{"compound": "intermetallic LaPd₂", "space_group": "No. 227", "method": "PBEsol", "unit cell volume (Z = 8) [Å³]": 464.0}
{"compound": "MoReS₃Te", "space_group": "No. 156", "method": "PBE+D3(BJ)", "unit cell volume (6 atoms) [Å³]": 110.9}
{"compound": "BeHgMg₂S₄ (beryllium mercury magnesium sulfide)", "space_group": "No. 160", "method": "PBEsol", "unit cell volume (hexagonal axes, 24 atoms) [Å³]": 503.8}
{"compound": "Nb2PdS6", "space_group": "C2/m", "method": "r2SCAN+rVV10", "unit cell volume [Å³]": 350.1, "number of formula units Z": 2}
{"compound": "Pd(IO3)2", "space_group": "Pbca", "method": "HSE06", "unit cell volume [Å³]": 589.0, "number of atoms in the cell": 36}
{"compound": "BeHgCdO₃ (beryllium mercury cadmium oxide)", "space_group": "No. 44", "method": "r2SCAN", "unit cell volume (12 atoms) [Å³]": 150.9, "volume per atom [Å³]": 12.57}
{"compound": "antiperovskite Ni₃ZnC", "method": "HSE06", "unit cell volume (Z = 1) [Å³]": 51.91}
{"compound": "intermetallic Pd₂Ag₂Zn", "space_group": "No. 139", "method": "PBEsol", "unit cell volume [Å³]": 150.2, "number of atoms in the cell": 10}
{"compound": "ordered Pd₂Al₀.₅Ga₀.₅S₃", "space_group": "No. 1", "method": "PBEsol", "unit cell volume [Å³]": 222.3, "number of atoms in the cell": 12, "volume per atom [Å³]": 18.53}
{"compound": "Ca₂Cd₃Se₄Te", "space_group": "No. 8", "method": "PBEsol", "unit cell volume (20 atoms) [Å³]": 492.9, "volume per atom [Å³]": 24.65}
{"compound": "ordered GaSb₀.₅P₀.₅", "space_group": "No. 122", "method": "HSE06", "unit cell volume [Å³]": 387.7, "number of atoms in the cell": 16}
{"compound": "intermetallic MgY₃Sn₂", "space_group": "No. 123", "method": "HSE06", "unit cell volume (Z = 1) [Å³]": 161.1}